DFT results

Compound, Space group, Functional, Result
(H3O)FeMo2O8·2H2O, "P1, no. 1", r2SCAN+U+rVV10, unit-cell volume 216.7 Å³; number of atoms in the cell 21
LiTiRhGe, "F-43m, no. 216", DFT-PBEsol, cell volume V 213.8 Å³; number of formula units Z 4
AuAg2Sn2Sb, "R-3m, no. 166", DFT-PBEsol, "volume of the unit cell (hexagonal axes, Z = 3) 410.1 Å³"
NaSbTe2, "C2/m, no. 12", DFT (LDA), unit cell volume (8 atoms) 237.2 Å³; volume per atom 29.64 Å³
CdZnTe2, "P3m1, no. 156", DFT (LDA), unit cell volume 121.4 Å³; number of formula units Z 1
CsFe2F5, "I4/mmm, no. 139", r2SCAN+U, unit cell volume 310.1 Å³; number of atoms in the cell 16
ScTaO4 (scandium tantalate), "C2/c, no. 15", DFT-PBE, volume of the conventional unit cell (24 atoms) 271.5 Å³
AgRu2Al3In, "Amm2, no. 38", PET-OMat-S (machine-learned potential), volume of the unit cell (28 atoms) 442.8 Å³; volume per atom 15.81 Å³
V2W3N5, "P-6m2, no. 187", DFT-PBEsol, conventional cell volume 94.24 Å³; number of formula units Z 1
Ti5Sn3, "P63/mcm, no. 193", DFT-PBEsol, volume of the unit cell (16 atoms) 295.5 Å³
Ta2Mo2CN3, Pmm2, DFT-PBEsol, unit cell volume (Z = 1) 82.60 Å³
Sr2Pd12Sb7, "P-3, no. 147", DFT-r2SCAN, unit cell volume (Z = 1) 421.1 Å³; volume per atom 20.05 Å³
Sc2AlN3, "C2/m, no. 12", DFT-r2SCAN, volume of the conventional unit cell 250.0 Å³; number of formula units Z 4
Sn3Si, "P-4m2, no. 115", DFT-PBE, unit-cell volume 128.6 Å³; number of formula units Z 1
LaSb2 (lanthanum diantimonide), "P4/nmm, no. 129", MACE-MPA-0 (machine-learned potential), volume of the unit cell (Z = 2) 185.9 Å³; volume per atom 30.98 Å³
bcc lithium metal, -, SevenNet-0 (machine-learned potential), unit-cell volume 40.29 Å³; number of atoms in the cell 2
ZrAuGe2, P4/nmm, rev-vdW-DF2, unit cell volume (8 atoms) 148.2 Å³
Ag2AuAsSe4, "I-4, no. 82", SevenNet-0 (machine-learned potential), unit cell volume 428.6 Å³; number of formula units Z 2
spinel silver molybdate, -, r2SCAN+U+rVV10, cell volume (56 atoms) 790.2 Å³; volume per atom 14.11 Å³
HfVO4, "I41md, no. 109", PET-OMat-S (machine-learned potential), unit cell volume (24 atoms) 276.6 Å³
ScAl4Sb2P3, P1, DFT-PBEsol, unit-cell volume 243.6 Å³; number of atoms in the cell 10
Gd6IrI10, P-1, r2SCAN+rVV10, volume of the conventional unit cell (Z = 1) 638.7 Å³
KCr21S36, "P-3m1, no. 164", DFT-r2SCAN, cell volume V (58 atoms) 1218 Å³; volume per atom 21.00 Å³
Ba3Cd3SiGe2, "R32, no. 155", SevenNet-0 (machine-learned potential), "unit-cell volume (hexagonal axes, Z = 3) 848.8 Å³; volume per atom 31.44 Å³"